## Si3Ge2Sn [I-4m2], at 1 GPa
PBEsol results
lowest zone-center optical phonon frequency (negative if imaginary): 60.07 1/cm
average lattice thermal conductivity at 300 K: 22.36 W/(m K)
basal-plane (⊥ c) lattice thermal conductivity at T = 300 K: 26.21 W/(m K)
κl,avg (300 K, no isotope scattering): 24.57 W/(m K)

## Cr4Hf2Si5 [Ibam]
r2SCAN results
Drude plasma frequency: 1.71 eV
Fermi velocity vF (rms): 1.85 ×10⁵ m/s
bulk resistivity × electron mean free path: 33.9 ×10⁻¹⁶ Ω m²
lowest Drude plasma frequency: 1.14 eV
plasma frequency along the direction where it is highest: 2.41 eV
resistivity scaling figure of merit ρλ for the best axis: 19.6 ×10⁻¹⁶ Ω m²

## I4/mcm Fe2B(101) on P63/mmc Zn(10-10)
r²SCAN+rVV10 results
work of separation per unit area: 2.73 J/m2
shortest nearest-neighbour distance across the interface: 2.21 Å
V_CPD: -0.08 eV

## Pd4Ni3Ta2 [C2/m]
r2SCAN results
wavelength of the reflectance dip: 630 nm
dip reflectivity R_dip: 55 %

## AlIrRuFe [F-43m]
r2SCAN results
rigidity modulus: 135 GPa
Young's modulus of elasticity: 342 GPa
Poisson coefficient: 0.27
mass density: 11.7 g/cc
bulk modulus: 246 GPa
universal anisotropy index A^U: 0.13

## Rh2ThB2C [I4/mmm], n-type conduction
r²SCAN + spin-orbit coupling results
remark: The undoped crystal's own electrons and holes change the coefficient by 10 μV/K or more up to 10²¹ per cm³ at 300 K, up to 10²¹ at 600 K and up to 10²¹ at 900 K, and the second set's often at heavier doping and lower temperature too. Those values, of which some even have their sign reversed, hang on the overlap, and on giving electrons and holes the same relaxation time. r2SCAN can close a real gap
thermopower at 900 K for a doping level of 1e+18 cm⁻³: -3 uV/K
thermopower at 900 K for a doping level of 1e+19 cm⁻³: -3 uV/K
thermopower at 900 K for a doping level of 1e+20 cm⁻³: -3 uV/K
thermopower at 900 K for a doping level of 1e+21 cm⁻³: -3 uV/K

## SnFeHf [P63mc]
r2SCAN results
mass density: 10.48 g/cc
energy relative to competing phases: 59 meV/atom
atomization energy per atom: 4.98 eV atom⁻¹
density of states at the Fermi level: 0.39 per eV per atom

## Pt2SnS3Se3 [P3m1], -2.4% biaxial strain in the (0001) plane
HSE06+D3 results
electron band mass: 0.48 m_e

## AgRbCsF4 [Cmcm]
HSE06 results
calculated band gap Eg: 0.24 eV

## Ac2SbH3 [C2/m]
r2SCAN results
splitting of the top two valence bands: 0.01 eV

## ZnO [P63mc], V_O-mediated S_O diffusion, wurtzite, +2 charge state
HSE06 results
Em in the (0 0 1) plane: 1.62 eV
highest transition-state energy among solute hops: 0.83 eV

## Pt4V [I4/m]
r2SCAN results
Drude plasma frequency: 3.21 eV
Fermi velocity vF (rms): 2.32 ×10⁵ m/s
bulk resistivity × electron mean free path: 12.1 ×10⁻¹⁶ Ω m²
lowest Drude plasma frequency: 3.19 eV
plasma frequency along the direction where it is highest: 3.25 eV
resistivity scaling figure of merit ρλ for the best axis: 12.1 ×10⁻¹⁶ Ω m²

## MgVH6 [R-3m]
r2SCAN results
electronic density of states near the Fermi level (within about 0.2 eV): 0.316 states/eV per atom
spin polarization around the Fermi energy: 70.80 %
maximum local spin moment: 1.335 μ_B

## W2Ti2S5Se3 [Cm]
rev-vdW-DF2 results
formation energy from the elements: -0.96 eV atom⁻¹

## PdAgO2 [C2/m], neutral Pd vacancy (4-fold site), 24-atom cell
PBEsol results
remark: doubtful: the moment doesn't fit the electron count, so bands are partly filled on this k-mesh
net magnetic moment of the simulation cell (spin only): 0.531 μ_B
maximum local spin moment: 0.075 μ_B

## olivine-type MnMgGeO4
r²SCAN+U results
bulk elastic modulus: 121 GPa